DFT results

tetragonal KAuI2 (I-42m, No. 121) by HSE06 → computed minimum direct band gap 3.52 eV, computed E_gap with SO coupling 2.91 eV
YSBr (Pmmn) by a calculation of effective masses (r²SCAN on HSE06+D3's structure, without spin-orbit coupling) → effective hole mass m_h* along the direction of smallest mass 0.25 m_e, hole effective mass in the heaviest direction 17.71 m_e, separation ΔE between the top valence band and the next lower band at the hole band edge 0.10 eV, minimum CB to CB+1 separation ΔE_min around the CBM 0.17 eV, smallest separation ΔE_min to the next band for near-edge hole states 0.05 eV
Ba (Im-3m), +2.4% uniaxial strain along [111] by PBEsol → basal-plane ρλ 24.24 10⁻¹⁶ Ω m², ρλ product along [001] 22.81 10⁻¹⁶ Ω m², ΔE vs. the undeformed cell 2.479 meV atom⁻¹, σ (uniaxial, tension positive) 0.551 GPa
hexagonal Nb3Re3AlSi2 (P-62m, No. 189) by PBE → magnetization M 0.00 μ_B/atom
Ta2NbVN4 (Amm2) by r²SCAN+rVV10 (remark: doubtful: it includes the strain energy of another functional's geometry) → ΔE_f -1.38 eV atom⁻¹
Fe3Co2Ga (P4mm) by r²SCAN → maximum magnetic moment on an individual atom 2.97 μ_B, magnetization 1.84 T, Fermi-level spin polarization magnitude 27 %, energy of the lowest non-ferromagnetic order relative to the ferromagnetic state 61 meV per magnetic atom
B2 CoAl (Pm-3m), -1.5% biaxial strain in the (001) plane by PET-OMAD-S (machine-learned potential) → ΔE vs. the undeformed cell 4.639 meV atom⁻¹, direction-averaged in-plane stress σ_ip (positive for tension) -4.273 GPa
hexagonal Ti (P6/mmm, No. 191) by MEAM (force field) → lowest Γ-point phonon frequency excluding acoustic modes (imaginary reported as negative) 75.30 cm⁻¹
orthorhombic CsHfIO6 (Imma, No. 74) by r²SCAN+rVV10 → magnetization M 0.00 μ_B/atom
tetragonal Sr2TiN2Br2 (I4/mmm, No. 139), pressure: 10 GPa by PBE+rVV10L → mean atomic volume 17.5 Å3/atom
tetragonal GaPBr4Cl4 (P-4m2, No. 115) by r²SCAN+rVV10 → computed minimum direct band gap 2.36 eV
EuIF (P4/nmm) by r²SCAN+rVV10 → density 6.40 g/cm^3, formation energy with respect to competing phases -77 meV atom⁻¹, cohesive energy 4.65 eV atom⁻¹
trigonal PdAuGaSb (P3m1, No. 156) by PET-OMAD-S (machine-learned potential) → Hill-averaged shear modulus G_H 23.47 GPa, aggregate Young's modulus Y (VRH) 65.59 GPa, elastic constant C11 123.1 GPa, elastic constant C12 94.79 GPa, elastic constant C13 90.02 GPa, elastic constant C33 171.2 GPa
tetragonal KCdTl (P4/nmm, No. 129) by rev-vdW-DF2 → computed band gap 0.00 eV
α-CoI2 (P-3m1, No. 164) by r²SCAN+rVV10 → density 5.66 g/cm^3, cohesive energy 2.88 eV atom⁻¹ [measured: density = 5.68 g/cm³ (α), cohesive energy = 2.52 eV per atom (heats of formation)]
CuTaW2S6 (P63/mcm) by r²SCAN+rVV10 → density 7.93 g/cm^3, formation energy with respect to competing phases 43 meV atom⁻¹, cohesive energy 5.67 eV atom⁻¹
cubic Ba2MnCrO6 (Fm-3m, No. 225) by r²SCAN+U → density 6.61 g/cm^3, formation energy with respect to competing phases 131 meV atom⁻¹, electronic density of states at the Fermi level N(E_F) 0.24 per eV per atom
HfVSi (P4/nmm) by r²SCAN → magnetization M 0.00 μ_B/atom
cubic Sc3AlN (Pm-3m, No. 221) by PET-MAD-S 1.6 (machine-learned potential) → mean atomic volume 17.1 Å3/atom
FeSi-type OsSi (P213), +2% biaxial strain in the (111) plane by PBEsol → lowest Γ-point phonon frequency excluding acoustic modes (imaginary reported as negative) 121.3 cm⁻¹
tetragonal TiRhCoAl (P4mm, No. 99) by PET-OMat-S (machine-learned potential) → lowest Γ-point phonon frequency excluding acoustic modes (imaginary reported as negative) 148.8 cm⁻¹
I-Cu2WSe4 by r²SCAN+rVV10 → mean atomic volume 23.5 Å3/atom
cotunnite-type SrH2 (Pnma) by r²SCAN → density 3.35 g/cm^3, formation energy with respect to competing phases -573 meV atom⁻¹, cohesive energy 2.82 eV atom⁻¹ [measured: density = 3.27 g/cm³ (distorted PbCl2 type), cohesive energy = 2.69 eV per atom]
tetragonal AlSiS4 (I-4, No. 82) by r²SCAN → magnetization M 0.17 μ_B/atom